Formula; Space group; Case; Functional; Result
Sr2HoRuO6; P21/c; (010) surface, ending in O over O and Sr; r²SCAN; outward shift δz of outer O atoms with respect to mid-slab -0.35 angstrom
orthorhombic TiGe; Pnma, #62; (210) slab, terminated by Ge over Ti; r²SCAN; outward shift δz of outer Ge atoms with respect to mid-slab 0.14 angstrom
orthorhombic ZnSiO₃ (zinc metasilicate); Ibam, #72; (100) slab, terminated by a half layer of Zn over 2 O; r²SCAN; outward shift δz of outer Zn atoms with respect to mid-slab -0.99 angstrom
hexagonal SrPtSb; P6̄m2, #187; (0001) slab, terminated by a half layer of Sr over PtSb; r2SCAN+rVV10; outward shift δz of outer Sr atoms with respect to mid-slab -0.47 angstrom
orthorhombic CoFeO(PO₄); Pnma, #62; (001) slab, terminated by 2 O over Fe; r2SCAN+U; outward shift δz of outer O atoms with respect to mid-slab 0.06 angstrom
orthorhombic La₃Au₄Zn₄; Immm, #71; (011) slab, terminated by LaZn over Au; r²SCAN; "outward shift δz of outer Zn atoms with respect to mid-slab -0.25 angstrom; outward shift δz of outer La atoms with respect to mid-slab -0.15 angstrom"
monoclinic K₄Mo₂O₆S₂·3H₂O; C2/c, #15; (101̄) slab, terminated by a half layer of O over a half layer of H, a half layer of O, O, H, a half layer of H, MoO, H, a half layer of O and K; r²SCAN; outward shift δz of outer O atoms with respect to mid-slab -0.14 angstrom
triclinic LuMoO₄Br; P1̄, #2; (001) slab, terminated by O over Br and Mo; r²SCAN; outward shift δz of outer O atoms with respect to mid-slab -0.20 angstrom
PbFCl-type lanthanum sulfofluoride; -; (001) slab, terminated by S over La; r²SCAN; outward shift δz of outer S atoms with respect to mid-slab 0.06 angstrom
Cs4MnAs2S8; P-1; (010) surface, ending in Cs over 2 S; r2SCAN+rVV10; outward shift δz of outer Cs atoms with respect to mid-slab -0.17 angstrom
orthorhombic Ta₂NiS₅ (tantalum nickel sulfide); Cmcm, #63; (041) slab, terminated by S (out of 3 S) over S (out of TaS), a half layer of Ta, Ni, S, Ta (out of TaS), 3 S, 2 S (out of 3 S) and TaS; r2SCAN+rVV10; outward shift δz of outer S atoms with respect to mid-slab -0.26 angstrom
tetragonal TaMo₂B₂; P4/mbm, #127; (100) slab, terminated by Mo over B; r²SCAN; outward shift δz of outer Mo atoms with respect to mid-slab -0.24 angstrom
NdPtGa; Pnma; (001) surface, ending in Nd over Pt; r²SCAN; outward shift δz of outer Nd atoms with respect to mid-slab -0.12 angstrom
cubic ordered W₀.₅Mo₀.₅; Fd3̄m, #227; (100) slab, terminated by WMo over WMo; r²SCAN; "outward shift δz of outer W atoms with respect to mid-slab -0.18 angstrom; outward shift δz of outer Mo atoms with respect to mid-slab -0.17 angstrom"
monoclinic silicon diphosphate; -; (001) slab, terminated by O over O; r²SCAN; outward shift δz of outer O atoms with respect to mid-slab 0.16 angstrom
orthorhombic SrMgPd; Pnma, #62; (100) slab, terminated by Sr over Mg; r²SCAN; outward shift δz of outer Sr atoms with respect to mid-slab -0.11 angstrom
tetragonal V₅S₄; I4/m, #87; (110) slab, terminated by S over V; r²SCAN; outward shift δz of outer S atoms with respect to mid-slab 0.06 angstrom